* Sr₂RuTaO₆ [C2/m, #12]: r2SCAN meta-GGA resistivity times mean free path along worst axis 47.2 ×10⁻¹⁶ Ω m², spin polarisation of current -100 %
* Ac₃Ni₂GaO₉ [P3̄m1, #164]: r2SCAN+U volume 12.0 Å³ per atom
* C₁₀H₁₂Br₁₀S₈(121) slab [P1̄, #2], top layer H, then H and C₃H₂S₄Br₄, from the bulk band edges: HSE06 hybrid DFT surface ionization energy 5.95 eV
* VMnIn [I4mm, #107]: SCAN+rVV10 formation energy 0.11 eV per atom
* AcPd₂F₈ [Immm, #71]: r2SCAN meta-GGA computed band gap with spin-orbit coupling 0.00 eV
* TiW₂CN₂ [Cm, #8]: DFT (PBEsol) density of states within about 0.2 eV of the Fermi level 0.116 states/eV per atom, shear modulus (Hill average) 271.0 GPa, Young's modulus (Hill average) 654.2 GPa, Drude plasma energy (mean over directions) 1.669 eV, resistivity times mean free path, ρλ (mean over directions) 70.84 10⁻¹⁶ Ω m², Poisson's ratio (Hill average) 0.207
* Sc₄Zn₂InGa(0001) slab [R3̄m, #166], top layer a half-occupied layer of In, then Sc: r2SCAN meta-GGA tensile surface stress averaged over directions 1.8 N/m
* Y₄GeSeS₂ [P2/m, #10]: r2SCAN meta-GGA elastic constant (C46) 21.5 GPa
* CaCu₂Si [P6₃/mmc, #194]: r2SCAN meta-GGA reflectance (450 nm) 40 %, reflectance (550 nm) 52 %, reflectance (633 nm) 64 %, reflectance (650 nm) 65 %
* Fe₂ScCl₈ [Cm, #8]: r2SCAN+U+rVV10 hole mass (at 8° from c) 11 m_e, hole mass (along b) 19 m_e
* RbBBr₃ [Pnnm, #58]: r2SCAN+rVV10 formation energy -1.15 eV per atom
* LiHg₂TlSeS₃ [Cm, #8]: DFT (PBEsol) volume 25.1 Å³ per atom
* Na₂Ni(SeO₄)₂·2H₂O [P1̄, #2]: r2SCAN+U quadrupole coupling size (Ni) 17.5 MHz, highest NQR line (Ni) 8.82 MHz, field gradient Vzz (Se) -3.09 ×10²¹ V/m², field gradient's asymmetry (Se) 0.22
* Ir₂GeSi [P2₁/m, #11]: r2SCAN meta-GGA field gradient Vzz (Ge) -8.25 ×10²¹ V/m², field gradient's asymmetry (Ge) 0.13, quadrupole coupling size (Ge) 39.1 MHz, highest NQR line (Ge) 6.50 MHz, field gradient Vzz (Si) -3.02 ×10²¹ V/m²
* Nb₂MoO₈ [P1, #1]: HSE06 hybrid DFT computed band gap 3.48 eV
* Ca₂Ag₄InAl₃ [P4̄m2, #115]: r2SCAN meta-GGA mean Bader charge (Ca) 1.43 e, mean Bader charge (Ag) -1.39 e, mean Bader charge (In) -0.04 e, mean Bader charge (Al) 0.92 e
* NbZrCu₂ [P4mm, #99]: HSE06 hybrid DFT computed band gap 0.00 eV
* melt-quenched amorphous Ge₁₄Sb₃₇S₄₉ (at.%): r2SCAN+rVV10 (remark: a learned potential made the glass) harmonic heat capacity (100 K) 0.220 J/(g K), harmonic heat capacity (150 K) 0.271 J/(g K), harmonic heat capacity (200 K) 0.300 J/(g K), harmonic heat capacity (250 K) 0.316 J/(g K), harmonic heat capacity (300 K) 0.326 J/(g K), harmonic heat capacity (400 K) 0.336 J/(g K)
* V₂WO₈ [P1, #1], P1 chemical order, 75% hetero-pairs: HSE06 hybrid DFT (remark: doubtful: it includes the strain energy of another functional's geometry) energy relative to the Cm order with 20% unlike pairs 4.417 meV/atom
* Ni₁₂Al₃Ge [P4/mmm, #123]: r2SCAN meta-GGA formation energy -0.38 eV per atom
* FrLiMgPo2 [I-4m2]: r2SCAN+rVV10 shifted to the HSE06 gap computed onset above band gap 0.05 eV, onset of direct absorption at 10 per μm 3.32 eV, direct absorption at 589 nm 0.00 per μm, efficiency of an ideal solar cell 0.5 μm thick by direct absorption 18.7 %
* fcc Al(100)/cubic HfO₂(110) interface, coincidence cell 4: r2SCAN+rVV10 (remark: this method failed a lab check: work of separation) work of separation 1.23 J/m²
* RuMo₂Se₄ [P1̄, #2], Se-site I (I_Se), 2i site at (0.28, 0.79, 0.78), under the growth conditions most favorable for the defect: r2SCAN with HSE06 band edges formation energy with Fermi level in mid gap 0.75 eV
* PtAu₂Sn₆ [P3̄1m, #162]: r2SCAN meta-GGA shear modulus 23.2 GPa, Young's modulus 63.3 GPa, Poisson ratio 0.37, density 9.51 g/cm³, hydrostatic bulk modulus 77.6 GPa, universal anisotropy index 2.7
* tetragonal NbTe₄(100)/tetragonal InGaP₂(100) [zincblende (110)] interface: r2SCAN+rVV10 (remark: this method failed a lab check: work of separation) work of separation 0.50 J/m²
* S [P3₂21, #154]: QSGW with the vertex least direct gap by QSGW with the vertex 3.70 eV, band gap by QSGW with the vertex 3.59 eV [experiment: S (orthorhombic, Fddd): band gap 2.6 eV]
* BiB2O4F [P32], (2-1-11) surface, ending in O over BO, from the bulk band edges: HSE06 hybrid DFT surface electron affinity 1.97 eV
* Pd₆FeAl₂ [Fmmm, #69]: OFR2 density of states within about 0.2 eV of the Fermi level 0.577 states/eV per atom, spin polarisation near the Fermi level -42.02 %, largest spin moment on one atom 3.146 μB
* Mg2Zr2Pd3 [R3m]: r2SCAN meta-GGA reflectance (450 nm) 42 %, reflectance (550 nm) 51 %, reflectance (633 nm) 50 %, reflectance (650 nm) 50 %
* Ta₂MoB₂ [P4/mbm, #127]: r2SCAN meta-GGA field gradient Vzz (Ta) -8.13 ×10²¹ V/m², field gradient's asymmetry (Ta) 0.50, quadrupole coupling size (Ta) 623 MHz, highest NQR line (Ta) 130 MHz, field gradient Vzz (Mo) 1.28 ×10²¹ V/m², field gradient's asymmetry (Mo) 0.00
* Ag₉Zn₂Ga [P4/mmm, #123]: r2SCAN meta-GGA states at the Fermi level per eV per atom of its element (Ag 4d) 0.047, states at the Fermi level per eV per atom of its element (Zn 3d) 0.004, states at the Fermi level per eV per atom of its element (Ga 4s) 0.085, states at the Fermi level per eV per atom of its element (Ga 4p) 0.63
* CoSb2 [Pnnm]: r2SCAN meta-GGA elastic constant (C44) 52.4 GPa, elastic constant (C55) 91.6 GPa, elastic constant (C66) 110 GPa